Simulation summary

Calculations on Sr2BiZnO5 [Cmc21, no. 36] with DFT (r2SCAN) yield a Fermi-level DOS projected onto Sr 4d orbitals (per eV per Sr atom) of 0.032, a Fermi-level DOS projected onto Bi 6s orbitals (per eV per Bi atom) of 0.41, a Fermi-level DOS projected onto Bi 6p orbitals (per eV per Bi atom) of 0.005, a Fermi-level DOS projected onto Zn 3d orbitals (per eV per Zn atom) of 0.023 and a Fermi-level DOS projected onto O 2p orbitals (per eV per O atom) of 0.25.